DFT results

Au5 Ca4 Sr1 (space group P4/mmm)
functional: r2SCAN
K<sub>0</sub>: 53 GPa

Cs1 H5 K2 Rb2 (space group C2/m)
functional: r2SCAN
K<sub>0</sub>: 12 GPa

As2 Co1 Ni1 Sr1 (space group I-4m2)
functional: r2SCAN
K<sub>0</sub>: 73 GPa

Bi4 Te3 (space group R-3m)
functional: r²SCAN+rVV10
K<sub>0</sub>: 33 GPa

SrMgAg2 (space group P63/mmc)
functional: r²SCAN+rVV10
K<sub>0</sub>: 37 GPa

MnZn2Ga (space group P4/mmm)
functional: r2SCAN
K<sub>0</sub>: 90 GPa

Sc2SeO (space group R-3m)
functional: PBEsol
K<sub>0</sub>: 125 GPa

Zr2NS (space group P63/mmc)
functional: MACE-MPA-0 (machine-learned potential)
K<sub>0</sub>: 161 GPa

Cu1 Na3 O2 (space group Ibam)
functional: r2SCAN
K<sub>0</sub>: 57 GPa

Au6Ag2In (space group C2/m)
functional: PET-OMAD-S (machine-learned potential)
K<sub>0</sub>: 137 GPa

Cu5 La1 Sc4 (space group P4/mmm)
functional: r2SCAN
K<sub>0</sub>: 86 GPa

OsSi2 (space group Cmce)
functional: r2SCAN
K<sub>0</sub>: 221 GPa

Al1 Ga1 S1 Se1 (space group P3m1)
functional: rVV10
K<sub>0</sub>: 33 GPa

cubic MnV<sub>2</sub>O<sub>4</sub>
functional: r²SCAN+D3
remark: D3 may have made this false
K<sub>0</sub>: 181 GPa

P1 Sb3 Y4 (space group Cmmm)
functional: r²SCAN+rVV10
K<sub>0</sub>: 71 GPa

Ag2 As2 Ba5 S1 (space group C2/m)
functional: r²SCAN+rVV10
K<sub>0</sub>: 30 GPa

C<sub>28</sub>H<sub>34</sub>N<sub>4</sub>O<sub>2</sub> (space group P-1)
functional: r²SCAN+rVV10
K<sub>0</sub>: 16 GPa

Al4 Hf3 Pd2 (space group C2/m)
functional: r2SCAN
K<sub>0</sub>: 139 GPa

Mn1 O14 P4 V1 (space group P1)
functional: r²SCAN+U
K<sub>0</sub>: 59 GPa

Ga2SnBi2 (space group I4/mmm)
functional: r²SCAN+rVV10
K<sub>0</sub>: 55 GPa

Ag3 Cu1 Pd6 Sb2 (space group Cm)
functional: PET-OMAD-S (machine-learned potential)
K<sub>0</sub>: 144 GPa

Ca1 O6 Te1 Zn2 (space group R3)
functional: r2SCAN
K<sub>0</sub>: 137 GPa

Mo6 Nb1 V1 (space group Amm2)
functional: r2SCAN
K<sub>0</sub>: 252 GPa

ZrRuCoGa (space group F-43m)
functional: r2SCAN
K<sub>0</sub>: 196 GPa

L21 ScCo<sub>2</sub>Ga
functional: r2SCAN
K<sub>0</sub>: 106 GPa

Ba8Ge2P (space group C2/m)
functional: r2SCAN
K<sub>0</sub>: 16 GPa

In2 Se5 (space group Cc)
functional: r²SCAN+rVV10
K<sub>0</sub>: 21 GPa

indium monosulfide (space group R3m)
functional: r2SCAN
K<sub>0</sub>: 24 GPa

In1 Na1 Nb1 O12 P3 (space group R3c)
functional: r2SCAN
K<sub>0</sub>: 99 GPa

Ge7 Y3 (space group Cmmm)
functional: PET-OMat-S (machine-learned potential)
K<sub>0</sub>: 71 GPa

S1 Ti3 (space group P4<sub>2</sub>/n)
functional: r2SCAN
K<sub>0</sub>: 149 GPa

Ba3 P3 Sc1 (space group Pnma)
functional: r²SCAN+rVV10
K<sub>0</sub>: 38 GPa